compound	space group	functional	absorptive part of the interband relative permittivity at 3 eV	absorptive part of the interband relative permittivity at 5 eV
Ca3Sb4	Cmcm	r2SCAN+rVV10	13	7.3